Q: What does PBEsol+DMFT give for tetragonal Sc₃CoPt₂ intermetallic in P4/mmm?
A: The long-time d-shell moment in the paramagnet (maximum over sites) is 0.477 μ_B, the instantaneous d-shell moment (maximum over sites) is 1.507 μ_B and the quasiparticle mass enhancement is 1.470.

Q: What does PBEsol+DMFT give for cubic Mn₂FeIn intermetallic in F4̄3m (cell parameters taken from Mn₂FeAl)?
A: The long-time d-shell moment in the paramagnet (maximum over sites) is 3.149 μ_B and the instantaneous d-shell moment (maximum over sites) is 3.405 μ_B.

Task: estimate the PBEsol+DMFT result for C8H5NiS5 in P21 (at 1.5 GPa).
Answer: long-time d-shell moment in the paramagnet (maximum over sites) 0.123 μ_B, instantaneous d-shell moment (maximum over sites) 0.949 μ_B and quasiparticle mass enhancement 1.071

Q: What does PBEsol+DMFT give for KMnCl3 in Pm-3m (at 4 GPa)?
A: The long-time d-shell moment in the paramagnet (maximum over sites) is 4.815 μ_B and the instantaneous d-shell moment (maximum over sites) is 4.833 μ_B.

Q: What does PBEsol+DMFT give for LiPdP in F-43m?
A: The long-time d-shell moment in the paramagnet (maximum over sites) is 0.029 μ_B, the instantaneous d-shell moment (maximum over sites) is 0.819 μ_B and the quasiparticle mass enhancement is 1.035.

Task: estimate the PBEsol+DMFT result for hexagonal vanadium gallium carbide (V₄GaC₃) in P6₃/mmc.
Answer: long-time d-shell moment in the paramagnet (maximum over sites) 0.086 μ_B and instantaneous d-shell moment (maximum over sites) 1.774 μ_B

Q: What does PBEsol+DMFT give for tetragonal Ru₆CoNi₃ intermetallic in P4mm (-3.6% biaxial strain parallel to (001))?
A: The long-time d-shell moment in the paramagnet (maximum over sites) is 0.446 μ_B, the instantaneous d-shell moment (maximum over sites) is 1.572 μ_B and the quasiparticle mass enhancement is 1.411.

Q: What does PBEsol+DMFT give for tetragonal SrPdCuAsSb in P4/nmm?
A: The long-time d-shell moment in the paramagnet (maximum over sites) is 0.018 μ_B, the instantaneous d-shell moment (maximum over sites) is 0.667 μ_B and the quasiparticle mass enhancement is 1.012.